Computed values

Within DFT-HSE06, MgCdSnS₃ [P3m1] (-0.5% biaxial strain in the (11-20) plane) is found to have an out-of-plane strain ε_⊥ for the (112̄0) orientation of 0.446 %.